- LiNbO3-type ZnTiO3 [R3c], interstitial O: r²SCAN with HSE06 band edges free-to-bound emission linewidth at 300 K (electron capture in charge state -1) 0.76 eV
- Pb(001) on corundum-type Al2O3(11−20): r²SCAN+rVV10 with HSE06 band edges Schottky barrier to the conduction band 2.62 eV
- PdZrTe3 [P21/m]: r²SCAN+rVV10 Te 5p electron count per atom (filled states) 4.2, centre of gravity of the occupied Te 5p states with respect to the Fermi energy -2.72 eV
- Mg3Ir3Ga2 [Immm]: r²SCAN ΔHf -0.42 eV/atom
- Cs8Sb2S [Immm]: r²SCAN+rVV10 absolute value of the nuclear quadrupole coupling constant of sulfur 5.42 MHz, position of the highest-frequency peak in the sulfur NQR spectrum 2.73 MHz
- TaNbB3 [Cmcm]: r²SCAN shear elastic modulus 228 GPa, E 546 GPa, Poisson coefficient 0.20, density ρ 10.2 g/cc, bulk modulus under hydrostatic loading 300 GPa, universal elastic anisotropy index 0.12
- BaAs2O6 [P-31m]: r²SCAN shifted to the HSE06 gap direct absorption onset at α = 1 μm⁻¹ 5.99 eV, calculated absorption onset relative to the band gap 0.53 eV, direct absorption onset at α = 10 μm⁻¹ 6.33 eV, direct contribution to the absorption coefficient at 589 nm 0.00 per μm, ideal solar cell efficiency η (thickness L = 0.5 μm, direct absorption) 0.0 %
- ScHfZnGa [F-43m]: r²SCAN Sc 3d electron count per atom (filled states) 2.0, centre of gravity of the occupied Sc 3d states with respect to the Fermi energy -1.84 eV, Hf 5d electron count per atom (filled states) 3.4, centre of gravity of the occupied Hf 5d states with respect to the Fermi energy -2.15 eV, Zn 3d electron count per atom (filled states) 9.9, centre of gravity of the occupied Zn 3d states with respect to the Fermi energy -7.60 eV
- CdBe2Se3 [Fdd2], interstitial Cd: HSE ε(+2/+1) − Ev 1.82 eV, Ec − ε(+2/+1) 1.52 eV, ε(+1/0) − Ev 2.18 eV, Ec − ε(+1/0) 1.16 eV, ε(0/-1) − Ev 2.98 eV, Ec − ε(0/-1) 0.36 eV
- ZnTe, P–vacancy complex (P_Te–V_Zn): HSE (remark: the host may rearrange around P_Te–v_Zn(+1); P_Te–v_Zn can rearrange into a lower defect) pair binding energy for (P_Te-V_Zn)[+1] formed from P_Te[-1] + V_Zn[0] + 2 h⁺ (positive if bound) 1.07 eV
- CaBiTaO6 [P-31c]: r²SCAN Pugh ratio (K/G) 2.18, longitudinal sound velocity vL 4.80 km s⁻¹, transverse elastic wave velocity vt 2.56 km s⁻¹, average sound velocity 2.86 km s⁻¹, ΘD 353 K, theoretical minimum κL 0.95 W m⁻¹ K⁻¹
- Pd7SnGe2 [I4/mmm]: r²SCAN+SOC calculated Eg 0.00 eV
- tetragonal YPO4(110) with a rhombohedral YOF(0001) overlayer: r²SCAN+rVV10 with HSE06 band edges ΔEv (YOF relative to YPO4) 0.62 eV, ΔEc (YOF relative to YPO4) -0.59 eV
- Mg4Pd2Au3 [C2/m]: r²SCAN average volume per atom 16.6 A^3/atom
- SrMg6Ag4 [P-6m2]: r²SCAN interband imaginary permittivity ε″ at 0.5 eV 135, interband imaginary permittivity ε″ at 0.75 eV 63, interband imaginary permittivity ε″ at 1 eV 30, interband imaginary permittivity ε″ at 1.25 eV 19, interband imaginary permittivity ε″ at 1.5 eV 12, interband imaginary permittivity ε″ at 2 eV 6.6
- Ta7Mo [I4/mmm], +1% biaxial strain in the (001) plane: GGA-PBEsol average volume per atom 17.5 A^3/atom